Simulation summary

| Formula | Symmetry | Case | Theory | Remark | Result |
|---|---|---|---|---|---|
| KTP-type potassium germanyl phosphate | - | thulium incorporated on the potassium sublattice, site 4a at 0.12 0.78 0.25, in the growth that favours it most | r2SCAN with HSE06 band edges | further charges may be stable | formation energy E_f of the defect with charge +2 for a Fermi level at the top of the valence band -3.29 eV; formation energy E_f of the defect with charge +1 for a Fermi level at the top of the valence band 1.01 eV; formation energy E_f of the defect with charge 0 for a Fermi level at the top of the valence band 4.53 eV |
| tetrahedrite Cu12Sb4S13 | - | - | DFT-HSE06 | - | maximum absolute site-projected moment within Cu spheres 0.14 μ_B |
| CaY2CBi | P4/mmm | - | DFT-r2SCAN | - | bulk elastic modulus 69 GPa |
| anti-bixbyite trimagnesium diphosphide | - | magnesium vacancy | r2SCAN with HSE06 band edges | further charges may be stable | ZPL (e⁻ capture at q = -1) 1.19 eV; Franck–Condon shift for electron capture at charge -1 0.35 eV; avg. phonon energy (e⁻ capture at q = -1) 37 meV; lower limit on the Huang–Rhys factor for electron capture by a center of charge -1 9.3; classical electron capture barrier for charge state -1 0.51 eV; vertical emission energy for radiative electron capture by the -1 state 0.84 eV |
| Be3Bi2Cl12 | Amm2, #38 | - | rev-vdW-DF2 | - | crystallographic density D_x 3.14 g/cc; E_compound − E_competing phases 41 meV per atom |
| La4CuGaAs2F2 | P-6m2 | - | DFT-r2SCAN | - | E_surf for the lowest-energy termination of the most easily formed face 0.64 J m⁻²; work function Φ for the most stable facet and termination 1.78 eV |
| C26H22N4O10Zn2 | P-1 | - | r2SCAN+rVV10 | - | in-plane conduction-band effective mass 18 m₀; electron DOS mass m_de 8.1 m₀; N_C (300 K) 5.8e+20 cm⁻³; CB1–CB2 separation 0.01 eV; hole eff. mass 11 m₀; hole mass m_h along the layers 13 m₀ |
| VZn2N3 | Cmc21, #36 | mobile electrons | r2SCAN + SOC | - | thermopower S with 1e+18 carriers/cm³ at 900 K -625 μV K⁻¹; thermopower S with 1e+19 carriers/cm³ at 900 K -428 μV K⁻¹; thermopower S with 1e+20 carriers/cm³ at 900 K -238 μV K⁻¹; thermopower S with 1e+21 carriers/cm³ at 900 K -97 μV K⁻¹ |
| Ca2SrBaSb2O | I4mm, #107 | - | r2SCAN+rVV10 | - | rms vibrational amplitude of barium in the c direction at 298 K 0.104 Å; rms displacement of Ba perpendicular to c at 298 K 0.095 Å; rms vibrational amplitude of strontium in the c direction at 298 K 0.102 Å; rms displacement of Sr perpendicular to c at 298 K 0.101 Å; rms vibrational amplitude of calcium in the c direction at 298 K 0.099 Å; rms displacement of Ca perpendicular to c at 298 K 0.092 Å |
| cobalt(II) orthovanadate (Co3V2O8) | Cmc21, #36 | - | DFT-HSE06 | - | ε_inf 4.72; refractive index (RI) 2.17; optical anisotropy Δn 0.038; electronic zero-frequency reflectivity R(0) 0.136; high-frequency polarizability α_∞ 19.0 Å³ per formula unit |
| AcH2F6 | C2/m, #12 | - | DFT-r2SCAN | - | electric field gradient V_zz at Ac -12.5 ×10²¹ V/m²; η of the EFG at Ac 0.76; electric field gradient V_zz at H 1.56 ×10²¹ V/m²; η of the EFG at H 0.01; H quadrupolar coupling constant C_Q (absolute value) 0.108 MHz; highest-frequency H NQR line 0.081 MHz |
| YMoFe | R-3m | - | DFT-r2SCAN | - | electric field gradient V_zz at Mo -5.25 ×10²¹ V/m²; η of the EFG at Mo 0.64; Mo quadrupolar coupling constant C_Q (absolute value) 2.79 MHz; highest-frequency Mo NQR line 0.784 MHz |